Computed values

compound & space group & theory & remark & result \\
\hline
rhombohedral CaScS2 & R-3m & SCAN & - & cell volume (hexagonal axes) 240.1 Å³; number of formula units Z 3 \\
cubic Ca6SnPbNF & F-43m & DFT (LDA) & - & cell volume V 880.1 Å³; number of atoms in the cell 40 \\
TiNbTaC3 & Imm2 & DFT (r2SCAN) & - & cell volume (Z = 2) 130.2 Å³; volume per atom 10.85 Å³ \\
monoclinic Nb2Se5 & C2/m & DFT (r2SCAN) & doubtful: it relaxed to a cell whose proportions differ from the given one's by over 8% & cell volume V 466.2 Å³; number of atoms in the cell 14 \\
tetragonal YNiAl2 & P4/mmm & BEEF-vdW & - & cell volume V 72.10 Å³; number of formula units Z 1 \\
LiAgTa2O6 & R3 & B3LYP & - & cell volume V (hexagonal axes, 30 atoms) 359.7 Å³ \\
hexagonal CsYbS2 & P63/mmc & r2SCAN+rVV10 & - & unit cell volume 223.1 Å³; number of atoms in the cell 8 \\
shandite-type Rh3Pb2S2 & - & DFT (r2SCAN) & - & volume of the unit cell (hexagonal axes, 21 atoms) 399.6 Å³ \\
hexagonal Ti2Sn & P63/mmc & SevenNet-0 (machine-learned potential) & - & unit cell volume (Z = 2) 111.2 Å³; volume per atom 18.54 Å³ \\
C1b MnPtSb & - & DFT-PBEsol & - & cell volume V 231.5 Å³; number of atoms in the cell 12 \\
trigonal Na2ThCl6 & P-31m & PET-OMat-S+D3(BJ) (machine-learned potential) & - & conventional cell volume 254.0 Å³; number of atoms in the cell 9 \\
TmVO4 & I41/amd & DFT (r2SCAN) & - & cell volume (24 atoms) 306.5 Å³; volume per atom 12.77 Å³ \\